Simulation summary

[PBEsol+DMFT] Ti2Ge (space group I4/mmm): Sommerfeld coefficient γ = 4.935 mJ/(mol K²)
[harmonic phonons in HSE06 (as a correction to r2SCAN's, with PBEsol's Born charges)] Gd2MgPtO6 (space group P21/c): HSE06 vibrational entropy S_vib at 298 K = 202 J/(mol K), heat capacity at 298 K in the harmonic approximation (HSE06) = 193 J/(mol K), first phononic band gap edge ratio ω_top/ω_bottom from HSE06 (1 when there is no gap) = 1.02, highest zone-centre mode wavenumber from HSE06 neglecting LO/TO splitting = 678 cm⁻¹, HSE06 imaginary soft-mode frequency (most negative value, 0 if none) = 0 cm⁻¹, minimum Γ-point optical mode frequency with the HSE06 hybrid functional (imaginary modes negative) = 77 cm⁻¹
[r2SCAN+rVV10] a-Hf–Sr–O (27.3 at.% Hf, 9.1 at.% Sr and 63.6 at.% O) (remark: a learned potential made the glass): vibrational entropy at 300 K = 2.65 k_B per atom, zero-point energy per atom = 63.1 meV per atom
[r2SCAN meta-GGA] ZrCuNiNbTi metallic glass (atomic ratio Zr:Cu:Ni:Nb:Ti = 30:20:20:15:15) (remark: a learned potential made the glass): electronic density of states at the Fermi energy = 0.89 per eV per atom, bare Sommerfeld coefficient = 2.5 ×10⁻⁴ k_B/K per atom
[PET-MAD, harmonic, on a structure that the potential relaxed and DFT didn't] LaSc2NbS6 (space group Cmcm): first phononic band gap edge ratio from a machine-learned interatomic potential (upper/lower, 1 when there is no gap) = 1, zero-point energy from a machine-learned potential = 41.7 meV per atom, vibrational entropy at 298 K by a learned potential = 270 J/(mol K)
[r2SCAN+U] Sr4Fe4O11 (space group Cmmm): vibrational entropy at 50 K = 23 J/(mol K), vibrational entropy at 100 K = 103 J/(mol K), vibrational entropy at 200 K = 274 J/(mol K), vibrational entropy at 298 K = 416 J/(mol K), vibrational entropy at 600 K = 712 J/(mol K), vibrational entropy at 1000 K = 946 J/(mol K)
[DFT (PBEsol)] GaB2NP2 (space group P3m1): entropy at 298.15 K = 75.42 J/(mol K)
[r2SCAN meta-GGA] Nb4Mo2C3As3 (space group C2/c): ΔE_hull = 46 meV per atom, cohesive energy per atom = 6.24 eV per atom, DOS at E_F = 0.49 per eV per atom, band value of the electronic specific heat coefficient = 13.8 mJ/(mol K²), D_calc = 8.14 g/cm3
[r2SCAN meta-GGA] La3RhZn (space group Fmmm): ΔE_hull = 47 meV per atom, cohesive energy per atom = 4.20 eV per atom, DOS at E_F = 0.78 per eV per atom, band value of the electronic specific heat coefficient = 9.15 mJ/(mol K²), D_calc = 7.29 g/cm3
[r2SCAN+U] NbVO4 (space group P2/c): vibrational entropy at 50 K = 3.6 J/(mol K), vibrational entropy at 100 K = 18.0 J/(mol K), vibrational entropy at 200 K = 59.4 J/(mol K), vibrational entropy at 298 K = 99.0 J/(mol K), vibrational entropy at 600 K = 187.8 J/(mol K), vibrational entropy at 1000 K = 260.4 J/(mol K)
[r2SCAN meta-GGA] InNb2O6 (space group C2/m): ΔE_hull = 109 meV per atom, cohesive energy per atom = 6.10 eV per atom, DOS at E_F = 0.35 per eV per atom, band value of the electronic specific heat coefficient = 7.29 mJ/(mol K²), D_calc = 5.41 g/cm3
[r2SCAN meta-GGA] AgNiSe2 (space group R-3m): ΔE_hull = 49 meV per atom, cohesive energy per atom = 3.37 eV per atom, DOS at E_F = 0.29 per eV per atom, band value of the electronic specific heat coefficient = 2.76 mJ/(mol K²), D_calc = 7.37 g/cm3
[r2SCAN meta-GGA] CsNbO3 (space group P21/c): vibrational entropy at 50 K = 21.5 J/(mol K), vibrational entropy at 100 K = 50.0 J/(mol K), vibrational entropy at 200 K = 98.0 J/(mol K), vibrational entropy at 298 K = 134.5 J/(mol K), vibrational entropy at 600 K = 211.0 J/(mol K), vibrational entropy at 1000 K = 272.0 J/(mol K)
[PBEsol+DMFT] AlRuGa (space group Pmmm): Sommerfeld coefficient γ = 2.688 mJ/(mol K²)
[r2SCAN+rVV10] NbS2Br2 (space group C2/m): vibrational entropy at 50 K = 18.0 J/(mol K), vibrational entropy at 100 K = 53.5 J/(mol K), vibrational entropy at 200 K = 113.0 J/(mol K), vibrational entropy at 298 K = 155.5 J/(mol K), vibrational entropy at 600 K = 237.5 J/(mol K), vibrational entropy at 1000 K = 300.0 J/(mol K)
[a learned potential, harmonic, at constant volume, without any electrons' part, on a structure that the potential relaxed and DFT didn't] wurtzite MgO (space group P63mc): constant-volume heat capacity C_V at 298 K (MLIP, harmonic approximation) = 35.6 J/(mol K); vs experiment: MgO (phase not stated): heat capacity 37.2 J/(mol K) (298 K, fused, 99.9% pure)
[r2SCAN meta-GGA] NbRu4Al3 (space group Pmmm): ΔE_hull = 41 meV per atom, cohesive energy per atom = 6.00 eV per atom, DOS at E_F = 0.50 per eV per atom, band value of the electronic specific heat coefficient = 9.36 mJ/(mol K²), D_calc = 8.61 g/cm3
[r2SCAN meta-GGA] HfFeRuGe (space group F-43m): heat capacity at constant volume (50 K) = 18.4 J/(mol K), heat capacity at constant volume (100 K) = 56.4 J/(mol K), heat capacity at constant volume (200 K) = 85.2 J/(mol K), heat capacity at constant volume (298 K) = 92.8 J/(mol K), heat capacity at constant volume (600 K) = 98.0 J/(mol K), heat capacity at constant volume (1000 K) = 99.2 J/(mol K)
[r2SCAN meta-GGA] PdGa4Al (space group I4/mcm): ΔE_hull = 48 meV per atom, cohesive energy per atom = 3.44 eV per atom, DOS at E_F = 0.16 per eV per atom, band value of the electronic specific heat coefficient = 2.28 mJ/(mol K²), D_calc = 6.77 g/cm3
[r2SCAN meta-GGA] MnPd6Pt2 (space group C2/m): ΔE_hull = 24 meV per atom, cohesive energy per atom = 4.54 eV per atom, DOS at E_F = 1.39 per eV per atom, band value of the electronic specific heat coefficient = 29.61 mJ/(mol K²), D_calc = 13.39 g/cm3, DFT+SOC formation energy = -0.188 eV per atom
[r2SCAN meta-GGA] Sc6MnPd5 (space group Immm): ΔE_hull = 31 meV per atom, cohesive energy per atom = 4.74 eV per atom, DOS at E_F = 0.60 per eV per atom, band value of the electronic specific heat coefficient = 17.0 mJ/(mol K²), D_calc = 6.53 g/cm3
[PBEsol+DMFT] LaCoIn2Bi (space group P4/mmm): Sommerfeld coefficient γ = 11.395 mJ/(mol K²)
[r2SCAN+rVV10, harmonic] Sn2Te5 (space group C2/m): r2SCAN first phonon gap ω_top/ω_bottom (no gap = 1) = 1.05, E_ZPE (r2SCAN) = 16.6 meV per atom, entropy of lattice vibrations at 298 K at the r2SCAN level = 351.4 J/(mol K)
[r2SCAN meta-GGA] Suzuki-type Li6MgCl8 (space group Fm-3m): vibrational entropy at 50 K = 28 J/(mol K), vibrational entropy at 100 K = 126 J/(mol K), vibrational entropy at 200 K = 312 J/(mol K), vibrational entropy at 298 K = 444 J/(mol K), vibrational entropy at 600 K = 694 J/(mol K), vibrational entropy at 1000 K = 884 J/(mol K)
[r2SCAN meta-GGA] FeRuIr3 (space group C2/m): ΔE_hull = 60 meV per atom, cohesive energy per atom = 6.51 eV per atom, DOS at E_F = 0.79 per eV per atom, band value of the electronic specific heat coefficient = 9.35 mJ/(mol K²), D_calc = 17.8 g/cm3, DFT+SOC formation energy = -0.050 eV per atom
[r2SCAN meta-GGA] Sr3CdPtO6 (space group R-3c): vibrational entropy at 50 K = 20 J/(mol K), vibrational entropy at 100 K = 75 J/(mol K), vibrational entropy at 200 K = 183 J/(mol K), vibrational entropy at 298 K = 267 J/(mol K), vibrational entropy at 600 K = 441 J/(mol K), vibrational entropy at 1000 K = 576 J/(mol K)
[r2SCAN+rVV10] a-Hf–Sr–O (24.2 at.% Hf, 13.6 at.% Sr and 62.1 at.% O) (remark: a learned potential made the glass): vibrational entropy at 300 K = 2.74 k_B per atom, zero-point energy per atom = 61.0 meV per atom
[r2SCAN meta-GGA] Ba4Pt3Au (space group Pmm2): ΔE_hull = 22 meV per atom, cohesive energy per atom = 4.42 eV per atom, DOS at E_F = 0.31 per eV per atom, band value of the electronic specific heat coefficient = 5.84 mJ/(mol K²), D_calc = 9.05 g/cm3, DFT+SOC formation energy = -0.790 eV per atom
[r2SCAN+rVV10] Mn2HfTe4 (space group C2/m): vibrational entropy at 50 K = 49.7 J/(mol K), vibrational entropy at 100 K = 128.8 J/(mol K), vibrational entropy at 200 K = 235.9 J/(mol K), vibrational entropy at 298 K = 303.1 J/(mol K), vibrational entropy at 600 K = 422.8 J/(mol K), vibrational entropy at 1000 K = 511.7 J/(mol K)
[r2SCAN meta-GGA] CaSn5 (space group Immm): ΔE_hull = 98 meV per atom, cohesive energy per atom = 3.24 eV per atom, DOS at E_F = 0.41 per eV per atom, band value of the electronic specific heat coefficient = 5.82 mJ/(mol K²), D_calc = 6.24 g/cm3, DFT+SOC formation energy = -0.176 eV per atom
[r2SCAN meta-GGA] NiPt6Cu2 (space group Fmmm): ΔE_hull = 34 meV per atom, cohesive energy per atom = 5.28 eV per atom, DOS at E_F = 0.86 per eV per atom, band value of the electronic specific heat coefficient = 18.18 mJ/(mol K²), D_calc = 17.87 g/cm3, DFT+SOC formation energy = -0.104 eV per atom
[r2SCAN meta-GGA] Zr8C4ON3 (space group R-3m): ΔE_hull = 10 meV per atom, cohesive energy per atom = 7.46 eV per atom, DOS at E_F = 0.22 per eV per atom, band value of the electronic specific heat coefficient = 8.5 mJ/(mol K²), D_calc = 6.89 g/cm3